First-principles data

According to PBEsol, orthorhombic FePd3Ag [Cmcm, #63] (remark: another spin order may be lower) has a magnetic moment of 4.02 μB per formula unit.

According to revTPSS, tetragonal Nd2ZnTiO6 [P4/mmm, #123] (remark: doubtful: the cells may be in different spin or electronic states, so their differences needn't come from the stated change; another spin order may be lower) has a magnetic moment of 6.19 μB per formula unit.

According to r2SCAN, monoclinic VMoAl3Si [Pc, #7] has a magnetic moment of 0.00 μB per formula unit.

At the r2SCAN+rVV10 level, tetragonal MgGa3 [I-42d, #122] shows a magnetic moment of 0.00 μB per formula unit.

At the r2SCAN+rVV10 level, monoclinic Be2Ge2As3P [C2, #5] shows a magnetic moment of 0.00 μB per formula unit.

At the HSE06 level, monoclinic Li11Nb3WO15(O2) [Cm, #8] shows a magnetic moment of 0.00 μB per formula unit.

According to r2SCAN, orthorhombic Cs2VAs2 [Ibam, #72] (remark: the magnetic order is undecided) has a magnetic moment of 0.00 μB per formula unit.

At the PBEsol level, trigonal TiV3Sn2Ge2 [P3m1, #156] shows a magnetic moment of 0.19 μB per formula unit.

According to r2SCAN+rVV10, tetragonal La2Th3N5 [I4/mmm, #139] has a magnetic moment of 0.00 μB per formula unit.

According to rev-vdW-DF2, monoclinic CAsOF7 [P2_1/m, #11] has a magnetic moment of 0.00 μB per formula unit.

According to HSE06+D3, PdCrO2 delafossite (remark: in its own antiferromagnetic order) has a magnetic moment of 0.00 μB per formula unit.

At the r2SCAN level, HfNbMn4 [P63mc] shows a magnetic moment of 0.00 μB per formula unit.

According to HSE06, orthorhombic MgSeO3 [Pnma, #62] has a magnetic moment of 0.00 μB per formula unit.

According to r2SCAN+rVV10, orthorhombic NaSrAsS4 [Ama2, #40] has a magnetic moment of 0.00 μB per formula unit.

At the r2SCAN+rVV10 level, tetragonal LaCoC [P4_2/mmc, #131] shows a magnetic moment of 0.00 μB per formula unit.

At the r2SCAN level, tetragonal Hf2MnFe [P4/mmm, #123] shows a magnetic moment of 3.30 μB per formula unit.

According to r2SCAN, rhombohedral Cr2O3 [R-3c, #167] has a magnetic moment of 0.00 μB per formula unit.

At the r2SCAN level, tetragonal Zr9S2 [I4_1/amd, #141] shows a magnetic moment of 0.00 μB per formula unit.

According to PBEsol, trigonal Ca2N [P-3m1, #164] has a magnetic moment of 0.00 μB per formula unit.

At the r2SCAN level, trigonal Hf2SiN4 [P-3m1, #164] shows a magnetic moment of 0.00 μB per formula unit.

According to r2SCAN, orthorhombic MnFeOs2 [Cmcm, #63] has a magnetic moment of 0.09 μB per formula unit.

According to r2SCAN, Mg2P2Se6 [R-3] has a magnetic moment of 0.00 μB per formula unit.

At the r2SCAN+rVV10 level, monoclinic Ru2SeS3 [P2_1, #4] shows a magnetic moment of 0.00 μB per formula unit.

At the r2SCAN level, monoclinic Co3Cu3Ni2 [P2/m, #10] (remark: another spin order may be lower) shows a magnetic moment of 6.74 μB per formula unit.